Calculated properties

Calculations on Ni3Sb2Se2(101) (space group C2/m, #12) (ISPIN = 1) with r²SCAN yield a surface energy of 0.46 J/m^2.

With PBE, we obtain for SrPt2Ge2(001) (space group I4/mmm, #139) a surface energy of 0.84 J/m^2.

With PBEsol, we obtain for TiPtSi(001) (space group Pnma, #62) (film 18.3 angstroms in thickness) a surface energy of 2.57 J/m^2.

With r²SCAN, we obtain for MgScAlO4(10-14) (space group R3m, #160) a surface energy of 1.68 J/m^2.

Calculations on the (011) surface of Sr2Pd2Tl (space group Immm) with r²SCAN yield a surface energy of 0.66 J/m^2.

Calculations on Tl2AlSe2Br(110) (space group Cccm, #66) with r²SCAN+rVV10 yield a surface energy of 0.22 J/m^2.

With PBEsol, we obtain for Ru2Rh(001) (space group C2/m, #12) (film 6.1 angstroms in thickness) a surface energy of 2.85 J/m^2.

Calculations on the (110) surface of TiBe (space group Pm-3m) with r²SCAN yield a surface energy of 2.67 J/m^2.

With r²SCAN, we obtain for the (110) surface of ZrCd2Tl (space group P4/mmm) a surface energy of 1.20 J/m^2.

With MACE-MPA-0 (machine-learned potential), we obtain for wurtzite HgTe(10-10) (space group P6_3mc, #186) (film 12.0 angstroms in thickness) a surface energy of 0.08 J/m^2.

Calculations on the (001) surface of CsNbRh5As2 (space group P4/mmm) (another cut) with PBE yield a surface energy of 0.51 J/m^2.

With PET-OMat-S (machine-learned potential), we obtain for NaGe2N3(110) (space group Cmc2_1, #36) (film 10.1 angstroms in thickness) a surface energy of 1.06 J/m^2.

With PBEsol, we obtain for CdZnTe2(11-20) (space group R3m, #160) (film 8.9 angstroms in thickness) a surface energy of 0.26 J/m^2.

With PBE, we obtain for Ni2AlSb(100) (space group Pmn2_1, #31) (film 5.8 angstroms in thickness) a surface energy of 1.19 J/m^2.

Calculations on HfZrO4(010) (space group P2_1/m, #11) (film 7.2 angstroms in thickness) with LDA (remark: doubtful: it includes the strain energy of another functional's geometry) yield a surface energy of 1.44 J/m^2.

Calculations on Hf2TaNbC4(010) (space group C2/m, #12) (film 6.4 angstroms in thickness) with AM05 (remark: doubtful: it includes the strain energy of another functional's geometry) yield a surface energy of 3.69 J/m^2.